{"formula": "Hf4SnPbAs6", "sg": "I-42m", "case": "fixed Hf4PbGeAs6 cell", "xc": "PET-OMat-S (machine-learned potential)", "remark": "without LO-TO splitting", "top optical phonon [cm⁻¹]": 247}
{"formula": "HfGeTe", "sg": "P4/nmm", "case": "holes in the valence band", "xc": "r2SCAN with spin–orbit coupling", "remark": "The undoped crystal's own electrons and holes change the coefficient by 10 μV/K or more up to 10²¹ per cm³ at 300 K, up to 10²¹ at 600 K and up to 10²¹ at 900 K, and the second set's often at heavier doping and lower temperature too. Those values, of which some even have their sign reversed, hang on the overlap, and on giving electrons and holes the same relaxation time. r2SCAN can close a real gap. HSE06 gives these bands no gap", "highest power factor over relaxation time (900 K) [×10¹⁰ W/(m K² s)]": 1.9}
{"formula": "BiSnF5", "sg": "Cm", "xc": "r2SCAN with spin–orbit coupling", "valence spin splitting [meV]": 8, "conduction spin splitting [meV]": 36, "conduction spin splitting coefficient α [eV Å]": 0.28}
{"formula": "orthorhombic Ge2ON2(110)/cubic AlAs(110)", "xc": "r2SCAN+rVV10 with HSE06 band edges", "valence offset (film less substrate) [eV]": -2.12, "conduction offset (film less substrate) [eV]": 0.36}
{"formula": "La3Pt2Ga4", "sg": "C2/m", "xc": "r2SCAN", "states at the Fermi level [per eV per atom]": 0.66}
{"formula": "Mo(110) on Hf-ended SrHfO3(010) (orthorhombic perovskite structure)", "xc": "r2SCAN+rVV10 with HSE06 band edges", "electron barrier [eV]": 1.91}
{"formula": "C8H7BrO2", "sg": "P-1", "case": "under 4 GPa pressure", "xc": "rVV10", "mean electron mass [electron masses]": 5.93}
{"formula": "Fe13Si3", "sg": "Pm-3m", "xc": "r2SCAN", "states at the Fermi level per eV per atom of its element (Fe 3d)": 0.73, "states at the Fermi level per eV per atom of its element (Si 3p)": 0.22}
{"formula": "Rb4SiO4", "sg": "C2/c", "xc": "r2SCAN", "distance to the next valence band [eV]": 0.01}
{"formula": "Sr2Sc2O5", "sg": "C2/m", "case": "mobile electrons", "xc": "r2SCAN with spin–orbit coupling", "Seebeck coefficient at 900 K (doping 1e+18 per cm³) [μV/K]": -705, "Seebeck coefficient at 900 K (doping 1e+19 per cm³) [μV/K]": -507, "Seebeck coefficient at 900 K (doping 1e+20 per cm³) [μV/K]": -312, "Seebeck coefficient at 900 K (doping 1e+21 per cm³) [μV/K]": -145}
{"formula": "(0001)-oriented La2CoSi3 surface", "sg": "P6/mmm", "case": "CoSi3 termination above 2 La", "xc": "r2SCAN", "work function [eV]": 4.72}
{"formula": "Cu4CoSn2S7", "sg": "C2", "xc": "r2SCAN", "remark": "not the ground state", "net moment [μB per atom]": 0.21}